Simulation summary

At the r2SCAN level, Pd$_{2}$AuBi$_{4}$ (space group R$\bar{3}$m) shows a cell volume (hexagonal axes, Z = 3) of 526.7 Å³. At the r2SCAN+D3(BJ) level, fluorite-type GeO$_{2}$ shows a unit-cell volume (12 atoms) of 106.6 Å³ and a volume per atom of 8.885 Å³.